Within r²SCAN, an O-for-S substitution (O_{S}) (site 3 of 3) in wurtzstannite Cu2ZnSnS4 (1 in 16) (remark: doubtful: the cells may differ in a second way, such as a distortion that only some of them made, so their differences needn't come from the stated change) is found to have a mean distance between the dopant and its 4 nearest neighbours of 2.293 angstrom.